DFT results

La2OS2 (No. 62) / r²SCAN (remark: without LO-TO splitting) / maximum zone-center phonon frequency (no LO-TO splitting) 473 1/cm
GaSn2Bi (R3m) / r2SCAN+rVV10 / Fermi-level DOS including spin-orbit effects 0.45 per eV per atom
ScCuZn3 (P21/m) / r²SCAN / scandium 3d occupation number per atom 2.2 / DOS-weighted average of E − EF over occupied Sc 3d states -1.75 eV / copper 3d occupation number per atom 9.8 / DOS-weighted average of E − EF over occupied Cu 3d states -3.20 eV / zinc 3d occupation number per atom 10 / DOS-weighted average of E − EF over occupied Zn 3d states -7.61 eV
Ti4PtBi2 (I4/mcm) / r²SCAN / mean Ti spin magnetic moment including the spin polarization it induces 1 μB
orthorhombic SrZnO2(100)/monoclinic Gd3BiO3(001) heterostructure / r2SCAN+rVV10 with HSE06 band edges (remark: 4f levels left out) / Ev(film) - Ev(substrate) -3.79 eV / Ec(film) - Ec(substrate) -0.552 eV
AsCaO5Sc (No. 15) / r²SCAN / E_hull 24 meV atom⁻¹ / cohesive energy per atom 5.65 eV/atom / D_calc 3.83 g/cc
CoNi2Se4 (No. 12) / r²SCAN / maximum sphere-projected spin moment 1.05 μB
ferrous hydroxychloride (No. 12) / r2SCAN+U / formation energy per atom -1.3 eV/atom
N3Sr2Ta (No. 15) / r²SCAN / B/G ratio 1.85 / longitudinal acoustic velocity 4.59 km s⁻¹ / shear-wave speed cs 2.57 km s⁻¹ / mean sound speed 2.86 km s⁻¹ / characteristic Debye temperature Θ 327 K / minimum lattice contribution to the thermal conductivity 0.80 W m-1 K-1
Co13In5Sc36 (No. 12) / r²SCAN / shear modulus 40 GPa / modulus of elasticity in tension 101 GPa
BaVNiP2 (I-4m2), +0.8% biaxial strain in the (110) plane / optB88-vdW / magnetic moment per atom 0.2 μ_B/atom
tetragonal InGaSb2(100) [zincblende (110)] with a hexagonal YSi2(11-20) overlayer, fit 3 / r2SCAN+rVV10 / minimum atom–atom distance between film and substrate 2.73 angstrom / interface dipole Δ -0.513 eV
CsSnH (Ama2), +0.75% shear strain between [010] and [100] / HSE / lowest optical phonon frequency at Γ (imaginary shown as negative) 31.53 1/cm
W2CrIr9 (P4/mmm) / r²SCAN / first-neighbor distance r(W–Ir) 2.66 angstrom / dNN(Ir–Ir) 2.72 angstrom / first-neighbor distance r(Cr–Ir) 2.73 angstrom
Ga4Rh2Y3 (No. 12) / r²SCAN / reflectance at 450 nm 48 % / reflectance at 550 nm 53 % / reflectance at 633 nm 59 % / reflectance at 650 nm 60 %
cadmium metagermanate ilmenite (No. 148) / r²SCAN / formation energy per atom -1.6 eV/atom
IKO6Pb2 (No. 14) / r²SCAN / hole effective mass along b 5.0 m0 / effective hole mass 13° away from the [10−1] direction 5.0 m0 / effective hole mass 24° away from the [101] direction 5.4 m0
strontium pyroniobate (No. 12) / HSE / calculated VBM–CBM gap 5.6 eV [experiment: Sr2Nb2O7 (layered perovskite, Cmc21): band gap = 3.9 eV]
Ba2InIr2Sn3 (No. 8) / r²SCAN / plasma frequency 3.50 eV / root-mean-square Fermi velocity 4.98 ×10⁵ m/s / electrical resistivity times electron MFP 21.0 ×10⁻¹⁶ Ω m² / smallest intraband plasma frequency 2.77 eV / ħω_p (max) 4.39 eV / product of bulk resistivity and mean free path (ρ0λ) along the optimal axis 14.1 ×10⁻¹⁶ Ω m²
VNi6Sn (P4/mmm) / r²SCAN / B0 208 GPa
HoTm (No. 123) / r²SCAN / volume per atom 31 Å3/atom
cubic MgAl2O4(111) with a hexagonal Tc(10-11) overlayer / r2SCAN+rVV10 / minimum atom–atom distance between film and substrate 2.14 angstrom / interface dipole Δ 3.74 eV
La2Rh2Zn3 (No. 12) / r²SCAN / principal EFG component Vzz at the La site -5.95 ×10²¹ V/m² / asymmetry parameter η of the La EFG tensor 0.24 / La quadrupolar coupling magnitude 29.7 MHz / highest-frequency La NQR line 6.32 MHz / principal EFG component Vzz at the Rh site 16.1 ×10²¹ V/m² / asymmetry parameter η of the Rh EFG tensor 0.67
Se6Tl3U2Y (No. 12) / r2SCAN+rVV10 shifted to the HSE06 gap / calculated absorption edge offset above Eg 0.02 eV / energy at which direct absorption first reaches 10 per micrometre 1.56 eV / direct contribution to the absorption coefficient at 589 nm 20 per μm / limiting efficiency of a 0.5-micrometre-thick solar cell based on the direct absorption spectrum 31.8 %